Compound, Space group, Method, Result
VPd2Pt9, P4/mmm, r2SCAN meta-GGA, unit cell volume 180.1 Å³; number of atoms in the cell 12
tetragonal Rb₂SeF₄Br₂, #139, GGA-PBEsol, conventional cell volume 463.2 Å³; number of formula units Z 2
triclinic CaAs₂P, #2, r2SCAN meta-GGA, unit-cell volume 179.4 Å³; number of atoms in the cell 8; volume per atom 22.42 Å³
monoclinic Rb₂K₂Se₃S₃, #8, PW91, cell volume 642.2 Å³; number of atoms in the cell 20
tetragonal ZrVAg₂Ga₄, #99, MACE-MPA-0 (machine-learned potential), unit-cell volume (Z = 1) 138.0 Å³
tetragonal V₅Rh₄Ir, #123, r2SCAN meta-GGA, unit cell volume (10 atoms) 135.1 Å³
orthorhombic MnAlF₅, #63, r2SCAN+U, cell volume V (Z = 4) 338.0 Å³
tetragonal TaAg₂Al₃, #99, r2SCAN meta-GGA, unit cell volume (6 atoms) 99.09 Å³; volume per atom 16.52 Å³